Computed values

## SmTbGeCl2 [P3m1]
r2SCAN+rVV10 results
Tb–Cl nearest-neighbor distance: 2.82 Å
Sm–Cl nearest-neighbor distance: 2.86 Å
Tb–Ge nearest-neighbor distance: 2.87 Å

## As4 Hf1 Ni3 Pd1 Zr2 [Pm]
DFT-r2SCAN results
Ni–As nearest-neighbor distance: 2.34 Å
Pd–As nearest-neighbor distance: 2.50 Å
Hf–As nearest-neighbor distance: 2.60 Å
Zr–As nearest-neighbor distance: 2.73 Å

## O4 P1 Ru1 [Cmcm]
DFT-r2SCAN results
P–O nearest-neighbor distance: 1.51 Å
Ru–O nearest-neighbor distance: 2.00 Å

## Br4 Fe1 Mn1 [C2/m]
r2SCAN+U+rVV10 results
Fe–Br nearest-neighbor distance: 2.64 Å
Mn–Br nearest-neighbor distance: 2.68 Å

## Cu2 Fe2 P4 Zr3 [P-3m1]
DFT-r2SCAN results
Cu–P nearest-neighbor distance: 2.18 Å
Fe–P nearest-neighbor distance: 2.25 Å
Zr–P nearest-neighbor distance: 2.68 Å

## MgPt6B3 [Cm]
DFT-r2SCAN results
Pt–B nearest-neighbor distance: 2.09 Å
Mg–B nearest-neighbor distance: 2.57 Å

## Sr2CaAu2 [P4/mbm]
DFT-r2SCAN results
nearest-neighbour spacing d(Au–Au): 3.08 Å
Ca–Au nearest-neighbor distance: 3.21 Å
Sr–Au nearest-neighbor distance: 3.27 Å

## Cu1 F6 Ni1 Tl2 [P4/mmm]
r2SCAN+U results
Cu–F nearest-neighbor distance: 2.00 Å
Ni–F nearest-neighbor distance: 2.00 Å
Tl–F nearest-neighbor distance: 2.84 Å

## C6H4N2S3 [Cc]
r2SCAN+rVV10 results
C–H nearest-neighbor distance: 1.08 Å
C–N nearest-neighbor distance: 1.31 Å
C–S nearest-neighbor distance: 1.70 Å

## Cs1 O6 Pu1 U1 [Imma]
DFT-r2SCAN results
U–O nearest-neighbor distance: 2.06 Å
Pu–O nearest-neighbor distance: 2.09 Å
Cs–O nearest-neighbor distance: 3.39 Å

## Hf2 P3 Y1 [Immm]
DFT-r2SCAN results
Hf–P nearest-neighbor distance: 2.64 Å
Y–P nearest-neighbor distance: 2.68 Å

## Ba2 La1 O6 Te1 [I4/m]
DFT-r2SCAN results
Te–O nearest-neighbor distance: 2.07 Å
La–O nearest-neighbor distance: 2.35 Å
Ba–O nearest-neighbor distance: 2.80 Å

## Fe4 Mo1 Ti1 [F-43m]
DFT-r2SCAN results
nearest-neighbour spacing d(Fe–Fe): 2.40 Å
Mo–Fe nearest-neighbor distance: 2.82 Å
Ti–Fe nearest-neighbor distance: 2.82 Å

## As1 Mn1 Zr1 [I4/mmm]
DFT-r2SCAN results
Mn–As nearest-neighbor distance: 2.64 Å
Zr–As nearest-neighbor distance: 2.76 Å

## Ba4RhSb [C2/c]
DFT-r2SCAN results
Ba–Rh nearest-neighbor distance: 3.15 Å
Ba–Sb nearest-neighbor distance: 3.52 Å

## O3 Pb2 [Cmcm]
r2SCAN+rVV10 results
Pb–O nearest-neighbor distance: 2.20 Å